Nb₄MnPt₅ in P4/mmm was studied in r2SCAN, where its electric field gradient Vzz at Mn equals -0.33 ×10²¹ V/m², its EFG asymmetry parameter η at the Mn site equals 0.00, its Mn NQCC (absolute value) equals 2.65 MHz and its highest-frequency Mn NQR line equals 0.796 MHz. Within r2SCAN, LaMnAgSi2 in I-4m2 is found to have an electric field gradient Vzz at La of 3.26 ×10²¹ V/m², an EFG asymmetry parameter η at the La site of 0.00, a La NQCC (absolute value) of 16.2 MHz, a highest-frequency La NQR line of 3.48 MHz, an electric field gradient Vzz at Mn of -2.37 ×10²¹ V/m² and an EFG asymmetry parameter η at the Mn site of 0.00. EuClF in P4/nmm was studied in r2SCAN, where its electric field gradient Vzz at Eu equals 0.91 ×10²¹ V/m², its EFG asymmetry parameter η at the Eu site equals 0.00, its Eu NQCC (absolute value) equals 19.8 MHz, its highest-frequency Eu NQR line equals 5.93 MHz, its electric field gradient Vzz at Cl equals -1.63 ×10²¹ V/m² and its EFG asymmetry parameter η at the Cl site equals 0.00. CaPdGa2Al4 in P4/mmm was studied in r2SCAN, where its electric field gradient Vzz at Ca equals 1.33 ×10²¹ V/m², its EFG asymmetry parameter η at the Ca site equals 0.00, its Ca NQCC (absolute value) equals 1.32 MHz, its highest-frequency Ca NQR line equals 0.282 MHz, its electric field gradient Vzz at Ga equals -0.42 ×10²¹ V/m² and its EFG asymmetry parameter η at the Ga site equals 0.00. Within r2SCAN, CaSc₂Ni₉ in R3̄m is found to have an electric field gradient Vzz at Ca of 2.36 ×10²¹ V/m², an EFG asymmetry parameter η at the Ca site of 0.00, a Ca NQCC (absolute value) of 2.32 MHz, a highest-frequency Ca NQR line of 0.498 MHz, an electric field gradient Vzz at Sc of 0.85 ×10²¹ V/m² and an EFG asymmetry parameter η at the Sc site of 0.00. LaAuH in P4/nmm was studied in r2SCAN, where its electric field gradient Vzz at La equals 0.66 ×10²¹ V/m², its EFG asymmetry parameter η at the La site equals 0.00, its La NQCC (absolute value) equals 3.30 MHz, its highest-frequency La NQR line equals 0.708 MHz and its electric field gradient Vzz at H equals 0.01 ×10²¹ V/m². Within r2SCAN, RuRh₂Pd₂ in P3̄m1 is found to have an electric field gradient Vzz at Ru of 1.29 ×10²¹ V/m², an EFG asymmetry parameter η at the Ru site of 0.00, a Ru NQCC (absolute value) of 14.3 MHz, a highest-frequency Ru NQR line of 4.29 MHz, an electric field gradient Vzz at Rh of 1.57 ×10²¹ V/m² and an EFG asymmetry parameter η at the Rh site of 0.00. KMn(HCO₂)₃ in C2/c was studied in r2SCAN+U, where its electric field gradient Vzz at K equals 2.39 ×10²¹ V/m², its EFG asymmetry parameter η at the K site equals 0.23, its K NQCC (absolute value) equals 3.49 MHz, its highest-frequency K NQR line equals 1.76 MHz, its electric field gradient Vzz at Mn equals 1.50 ×10²¹ V/m² and its EFG asymmetry parameter η at the Mn site equals 0.06. Within r2SCAN, Sr₂AgSi in P2₁/m is found to have an electric field gradient Vzz at Ag of 17.5 ×10²¹ V/m², an EFG asymmetry parameter η at the Ag site of 0.91, an electric field gradient Vzz at Si of 1.69 ×10²¹ V/m² and an EFG asymmetry parameter η at the Si site of 0.62. Within r2SCAN, Ca₃P₆O₆N₈ in P3̄ is found to have an electric field gradient Vzz at P of 4.55 ×10²¹ V/m², an EFG asymmetry parameter η at the P site of 0.13, an electric field gradient Vzz at O of 7.82 ×10²¹ V/m², an EFG asymmetry parameter η at the O site of 0.19, an O NQCC (absolute value) of 4.84 MHz and a highest-frequency O NQR line of 1.44 MHz. Within r2SCAN, La2Rh3SnGe4 in P-4m2 is found to have an electric field gradient Vzz at La of 4.37 ×10²¹ V/m², an EFG asymmetry parameter η at the La site of 0.75, a La NQCC (absolute value) of 21.7 MHz, a highest-frequency La NQR line of 4.38 MHz, an electric field gradient Vzz at Sn of -11.0 ×10²¹ V/m² and an EFG asymmetry parameter η at the Sn site of 0.00. Within r2SCAN+U, Na₄FeAl₃O₈ in P1 is found to have an electric field gradient Vzz at Fe of 1.21 ×10²¹ V/m² and an EFG asymmetry parameter η at the Fe site of 0.84. CsTl₂LaF₆ in R3 was studied in r2SCAN, where its electric field gradient Vzz at Cs equals 6.64 ×10²¹ V/m², its EFG asymmetry parameter η at the Cs site equals 0.00, its Cs NQCC (absolute value) equals 0.550 MHz, its highest-frequency Cs NQR line equals 0.118 MHz, its electric field gradient Vzz at La equals 4.54 ×10²¹ V/m² and its EFG asymmetry parameter η at the La site equals 0.00. Sc₂Ti₂CBi₂ in I4/mmm was studied in r2SCAN, where its electric field gradient Vzz at Sc equals -4.73 ×10²¹ V/m², its EFG asymmetry parameter η at the Sc site equals 0.01, its Sc NQCC (absolute value) equals 25.2 MHz, its highest-frequency Sc NQR line equals 5.40 MHz, its electric field gradient Vzz at Ti equals -10.4 ×10²¹ V/m² and its EFG asymmetry parameter η at the Ti site equals 0.22. CsFeMo₂O₈ in P3̄m1 was studied in r2SCAN+U, where its electric field gradient Vzz at Mo equals 2.38 ×10²¹ V/m², its EFG asymmetry parameter η at the Mo site equals 0.01, its Mo NQCC (absolute value) equals 1.26 MHz and its highest-frequency Mo NQR line equals 0.379 MHz. MgPd₄Sn₃ in I4/mmm was studied in r2SCAN, where its electric field gradient Vzz at Mg equals 0.23 ×10²¹ V/m², its EFG asymmetry parameter η at the Mg site equals 0.00, its Mg NQCC (absolute value) equals 1.11 MHz, its highest-frequency Mg NQR line equals 0.334 MHz, its electric field gradient Vzz at Pd equals 0.82 ×10²¹ V/m² and its EFG asymmetry parameter η at the Pd site equals 0.95. Within r2SCAN, orthorhombic perovskite SrNbO₃ is found to have an electric field gradient Vzz at Sr of 3.21 ×10²¹ V/m², an EFG asymmetry parameter η at the Sr site of 0.57, a Sr NQCC (absolute value) of 23.6 MHz, a highest-frequency Sr NQR line of 3.83 MHz, an electric field gradient Vzz at Nb of -0.56 ×10²¹ V/m² and an EFG asymmetry parameter η at the Nb site of 0.35. Within r2SCAN, RbKSeO₃ in P3̄m1 is found to have an electric field gradient Vzz at O of 13.4 ×10²¹ V/m², an EFG asymmetry parameter η at the O site of 0.08, an O NQCC (absolute value) of 8.29 MHz and a highest-frequency O NQR line of 2.48 MHz. Within r2SCAN, Ba8In2P in C2/m is found to have an electric field gradient Vzz at In of 12.8 ×10²¹ V/m², an EFG asymmetry parameter η at the In site of 0.27, an In NQCC (absolute value) of 239 MHz, a highest-frequency In NQR line of 39.6 MHz, an electric field gradient Vzz at P of -0.60 ×10²¹ V/m² and an EFG asymmetry parameter η at the P site of 0.93. Within r2SCAN, Y6GeAs5 in C2/m is found to have an electric field gradient Vzz at Ge of 1.67 ×10²¹ V/m², an EFG asymmetry parameter η at the Ge site of 0.11, a Ge NQCC (absolute value) of 7.93 MHz and a highest-frequency Ge NQR line of 1.32 MHz. CaCu₆Ga₁₂ in R3̄m was studied in r2SCAN, where its electric field gradient Vzz at Ca equals -3.24 ×10²¹ V/m², its EFG asymmetry parameter η at the Ca site equals 0.00, its Ca NQCC (absolute value) equals 3.20 MHz, its highest-frequency Ca NQR line equals 0.686 MHz, its electric field gradient Vzz at Cu equals -0.26 ×10²¹ V/m² and its EFG asymmetry parameter η at the Cu site equals 0.07. Within r2SCAN+rVV10, SrTeO₃·H₂O in P2₁/c is found to have an electric field gradient Vzz at Sr of 4.66 ×10²¹ V/m², an EFG asymmetry parameter η at the Sr site of 0.50, a Sr NQCC (absolute value) of 34.4 MHz, a highest-frequency Sr NQR line of 5.61 MHz, an electric field gradient Vzz at Te of -45.5 ×10²¹ V/m² and an EFG asymmetry parameter η at the Te site of 0.07. CdZrBr₆ in P3̄1c was studied in r2SCAN+rVV10, where its electric field gradient Vzz at Cd equals 0.50 ×10²¹ V/m², its EFG asymmetry parameter η at the Cd site equals 0.00, its electric field gradient Vzz at Zr equals -0.54 ×10²¹ V/m², its EFG asymmetry parameter η at the Zr site equals 0.00, its Zr NQCC (absolute value) equals 2.30 MHz and its highest-frequency Zr NQR line equals 0.691 MHz. BaPt2 in Fd-3m was studied in r2SCAN, where its electric field gradient Vzz at Ba equals 0.00 ×10²¹ V/m².